Computed values

MgO (Pm-3m), at 12 GPa | TPSS | me* 0.30 m₀
CuCdHgAs2O8 (P1) | r2SCAN+D3(BJ) | me* 0.34 m₀
osmium oxytetrafluoride (OsOF4) (P21/c) | r2SCAN+rVV10 | me* 7.10 m₀
SbN2F5 (Immm) | r2SCAN+rVV10 | me* 1.30 m₀
Li2HgGeS2Se2 (Fmm2) | revTPSS | me* 0.18 m₀
Ca2ZnPAs (Cmc21) | LDA+U | me* 0.31 m₀
ZrSn(BO3)2 (R-3) | r²SCAN | me* 1.50 m₀
monoclinic argentic oxide | r²SCAN | me* 0.61 m₀